DFT results

Calculations on CuIrNi2Al4 [Pmm2] with DFT (PBEsol) yield a unit cell volume of 99.93 Å³ and a number of formula units Z of 1.
Calculations on Sr2HgI4 [R-3m] with DFT (LDA) yield a unit cell volume (hexagonal axes) of 837.9 Å³, a number of atoms in the cell of 21 and a volume per atom of 39.90 Å³.
Calculations on GeZr2O6 [C2, no. 5] with MACE-MPA-0 (machine-learned potential) yield a unit cell volume (18 atoms) of 386.3 Å³ and a volume per atom of 21.46 Å³.
Calculations on β-NbRu with PET-OMat-S (machine-learned potential) yield a unit cell volume (Z = 1) of 32.12 Å³.
With DFT (r2SCAN), we obtain for Li24TiNb7O32 [Cm, no. 8] a unit cell volume (128 atoms) of 1179 Å³ and a volume per atom of 9.210 Å³.
With PET-OMat-S+D3(BJ) (machine-learned potential), we obtain for Ga4SeS3 [P3m1] a unit cell volume of 177.9 Å³ and a number of formula units Z of 1.
Calculations on CrB4O6N [F-43m] with r2SCANh yield a unit cell volume of 374.4 Å³ and a number of atoms in the cell of 48.
Calculations on MoCr2C2 [Cmcm] with DFT (r2SCAN) yield a unit cell volume of 206.2 Å³ and a number of formula units Z of 4.